First-principles data

According to r²SCAN+rVV10, amorphous Al0.91Zr0.09O0.756N0.526 (remark: a learned potential made the glass; this method failed its lab check; its conductivities tend to be low) has an Allen–Feldman thermal conductivity κAF at T = 600 K of 1.73 W/(m·K).
At the r²SCAN+rVV10 shifted to the HSE06 gap level, AgKIBr6 (No. 1) shows a refractive index n at 34° from [010] (λ = 589 nm) of 1.28, a n(589 nm) at 28° from the a axis of 1.72 and a 589 nm refractive index for polarization 17° off the c-axis of 3.12.
According to r²SCAN+rVV10, a film of PtSn2(110) (Fm-3m) on GdGaO3(001) (Pnma) (remark: this method failed a lab check: work of separation) has a work of separation of 0.78 J m-2.
According to r²SCAN+rVV10, SbH3F8 (No. 4) has a Vzz(Sb) of 18.6 ×10²¹ V/m², a Sb-site field-gradient asymmetry parameter of 0.17, an abs(CQ) for Sb of 244 MHz and a highest nuclear quadrupole resonance frequency of antimony of 72.7 MHz.
According to r²SCAN with HSE06 band edges, H_i in M'-TaLuO4 (No. 13) (optimal growth conditions for forming the defect) has an energy of formation for net charge +1 with the electron chemical potential at the VBM of -1.95 eV and an energy of formation for net charge -1 with the electron chemical potential at the VBM of 6.22 eV.
At the r²SCAN+rVV10 with HSE06 band edges level, the Ag(100)/single-layer MoSi2N4 junction (remark: this method failed a lab check: a barrier's change between two contacts, against spectra) shows an Ec − EF at the interface of 0.114 eV and an EF − Ev at the interface of 2.263 eV.
According to HSE06 hybrid DFT, CuK2P2O7 (No. 113) has an electronic dielectric constant of 2.43, a refractive index n of 1.56, a birefringence of 0.101, a R (below Eg) of 0.048 and an αel of 13.8 Å³ per formula unit.
According to r²SCAN+rVV10, As2TeO8 (No. 9) has an average volume per atom of 11.9 Å³ per atom.
According to HSE06 hybrid DFT, GaZnHf (No. 194) (with the lattice vectors of TiZnGa) has a near-Fermi-level density of states (DOS, window half-width ≈ 0.2 eV) of 0.250 states/eV per atom.
According to r2SCAN meta-GGA, the Mn11Sb8 (001) surface (No. 62) has a surface energy of 0.54 J m-2.
According to r2SCAN meta-GGA, Cu2PSe4 (I-42m) has a N_3d(EF) of Cu in states/(eV·Cu atom) of 1.04, a N_3p(EF) of P in states/(eV·P atom) of 0.047 and a N_4p(EF) of Se in states/(eV·Se atom) of 1.10.
According to r2SCAN meta-GGA, BaLi2Se2 (No. 164) has an average volume per atom of 25.6 Å³ per atom.
According to r²SCAN+rVV10, ScKGeTe3 (No. 11) has an energy above hull (E_hull) of 12 meV atom⁻¹, a cohesive energy (E_coh) of 3.79 eV atom⁻¹, a ρ of 4.60 g/cc and an E_form (SOC) of -0.993 eV atom⁻¹.
At the r²SCAN+rVV10 level, the (017) surface of Sb5B22N22H2Br7F2 (P1) shows a surface energy of 0.16 J m-2.
According to r²SCAN + spin-orbit coupling, n-type carriers in Bi2CaBa2 (No. 36) (remark: The undoped crystal's own electrons and holes change the coefficient by 10 μV/K or more up to 10¹⁸ per cm³ at 900 K, and the second set's often at heavier doping and lower temperature too. Those values hang on the gap, and on giving electrons and holes the same relaxation time. r2SCAN usually makes a gap too narrow) has a S (600 K, doping 1e+18 cm⁻³) of -484 μV K⁻¹, a S (600 K, doping 1e+19 cm⁻³) of -290 μV K⁻¹, a S (600 K, doping 1e+20 cm⁻³) of -128 μV K⁻¹ and a S (600 K, doping 1e+21 cm⁻³) of -65 μV K⁻¹.
At the PBEsol+SOC level, Gd2CN2O2 (P-3m1) (on the lattice of Nd2CN2O2) shows a magnetic moment of 1.99 μB/atom.